- Li$_3$Tl$_7$ in P6$_3$mc: a learned potential, quasi-harmonic to first order, on a structure that the potential relaxed and DFT didn't average linear thermal expansion coefficient at 300 K (machine-learning potential) 32.4 10⁻⁶/K, Grüneisen γ (300 K, ML potential) 1.91, α$_V$ K$_T$ (300 K, ML potential) 3.21 MPa/K, a-axis CTE at 300 K (MLIP) 31.7 10⁻⁶/K, linear thermal expansion coefficient along the b axis at 300 K from a machine-learned potential 31.7 10⁻⁶/K, α$_c$ (300 K, MLIP) 33.8 10⁻⁶/K
- Cs$_2$La$_3$SbTe$_4$ in R$\bar{3}$m: a learned potential, quasi-harmonic to first order, on a structure that the potential relaxed and DFT didn't average linear thermal expansion coefficient at 300 K (machine-learning potential) 13.3 10⁻⁶/K, linear thermal expansivity α averaged over 300–1000 K with a machine-learned force field 13.4 10⁻⁶/K, Grüneisen γ (300 K, ML potential) 1.30, α$_V$ K$_T$ (300 K, ML potential) 1.31 MPa/K, a-axis CTE at 300 K (MLIP) 11.5 10⁻⁶/K, linear thermal expansion coefficient along the b axis at 300 K from a machine-learned potential 11.5 10⁻⁶/K